First-principles data

Calculations on BaCd2Bi2 (I4/mmm) with r²SCAN+rVV10 yield a total magnetic moment of 0.00 μB per formula unit.
Calculations on rhombohedral CuSbF<sub>6</sub> (cuprous hexafluoroantimonate) (R-3) with r2SCAN yield a total magnetic moment of 0.00 μB per formula unit.
With r²SCAN+rVV10, we obtain for monoclinic IrSCl<sub>3</sub> (Cm) a total magnetic moment of 0.00 μB per formula unit.
With HSE06, we obtain for Fe3N (P-6m2) (remark: another spin order may be lower) a total magnetic moment of 6.86 μB per formula unit.